Calculated properties

Formula, Space group, Case, Functional, Result
CsKAs, "P4/mbm, No. 127", -, Boltzmann equation in r²SCAN+rVV10, r2SCAN BTE mode-averaged phonon linewidth normalized by frequency at room temperature 7.57 %
Ag₂HgSnTe₄, "I4̄, No. 82", temperature: 300, Boltzmann equation in r²SCAN+rVV10, r2SCAN BTE mode-averaged phonon linewidth normalized by frequency at room temperature 5.89 %; off-diagonal share of the lattice thermal conductivity at room temperature from r2SCAN Boltzmann transport 14.67 %
NiPdO₃, "R3̄, No. 148", temperature: 300, Boltzmann equation in r²SCAN, r2SCAN BTE mode-averaged phonon linewidth normalized by frequency at room temperature 0.75 %; off-diagonal share of the lattice thermal conductivity at room temperature from r2SCAN Boltzmann transport 0.75 %